First-principles data

At the HSE06 level, PtPd2 (space group Cmcm) (under uniaxial strain of -4.5% in the [001] direction) shows a V/N of 15.0 A^3/atom.
At the r2SCAN+rVV10 level, C9H24CoNP2S (space group P-1) shows a N-site V_zz of -3.24 ×10²¹ V/m², a nitrogen electric field gradient (EFG) asymmetry parameter of 0.55, a magnitude of C_Q(N) of 1.60 MHz, a frequency of the uppermost N NQR line of 1.42 MHz, a Co-site V_zz of 4.74 ×10²¹ V/m² and a cobalt electric field gradient (EFG) asymmetry parameter of 0.58.
At the a fit to the RPA's screening (on r2SCAN's bands) level, RbNbO3 (space group R3m) shows a screening wavenumber of 1.41 Å⁻¹.
According to r2SCAN + spin-orbit coupling, holes in the valence band of ZnGaAsS (space group R3m) has a S (600 K, doping 1e+18 cm⁻³) of 514 uV/K, a S (600 K, doping 1e+19 cm⁻³) of 322 uV/K, a S (600 K, doping 1e+20 cm⁻³) of 170 uV/K and a S (600 K, doping 1e+21 cm⁻³) of 64 uV/K.
According to r2SCAN+rVV10, Pu2OBr8 (space group Immm) has an E_above_hull of 201 meV/atom, a cohesive energy of 3.38 eV per atom, a density of 4.83 g cm⁻³ and a formation energy with SOC of -1.420 eV per atom.
According to r2SCAN+rVV10, a Fd-3m C(100)/F-43m SiGe(110) stack has a minimum interfacial distance of 1.81 Å.
According to r2SCAN, Li4BeF6 (space group Cc) has a V/N of 9.9 A^3/atom.
According to PBEsol, RbYbSe2 (space group R-3m) has a V/N of 28.7 A^3/atom.
According to HSE06, BaCeO3 (space group Pnma) has a calculated direct band gap of 4.13 eV. As measured, BaCeO3 (Pnma) has a band gap of 3.2 eV (perovskite).
According to r2SCAN, Y2Ni2Hg (space group Cmmm) has an incompressibility of 87 GPa.
At the r2SCAN level, Ag7Hf6F31 (space group R-3) shows a hydrostatic pressure coefficient of the energy gap of 5.4 meV/GPa, a calculated derivative of the band gap with respect to ln V of -0.49 eV, a calculated change in the smallest direct energy gap per unit volumetric strain of -0.43 eV and a bulk modulus (K) of 90.8 GPa.
At the r2SCAN+rVV10 level, CsMn2SbBr2 (space group P-42m) (remark: the magnetic order is undecided) shows a maximum local magnetic moment of 4.33 μ_B, a magnetization of 0.05 T, a magnitude of the spin polarization at the Fermi level of 78 % and an energy change from FM to the most stable non-FM ordering of -224 meV per magnetic atom.
At the r2SCAN+rVV10 level, C5H9NO2 (space group P212121) shows a N-site V_zz of 3.52 ×10²¹ V/m², a nitrogen electric field gradient (EFG) asymmetry parameter of 0.95, a magnitude of C_Q(N) of 1.74 MHz and a frequency of the uppermost N NQR line of 1.72 MHz.
At the r2SCAN with HSE06 band edges level, Tb on Cu's site in Cu3GaAl2Se6 (space group C2) (site 2a at 0 0 0) (remark: further charges may be stable; 4f levels left out) shows a (2+/0) thermodynamic transition level above the valence band edge of 1.43 eV and a (2+/0) thermodynamic transition level below the conduction band edge of 0.48 eV.
At the r2SCAN+U level, NaCoRuCl6 (space group C2) shows a Curie–Weiss temperature of -1.7 K.
At the r2SCAN+U level, CoReO4 (space group Cmmm) shows a net magnetization of 0.00 μ_B/atom.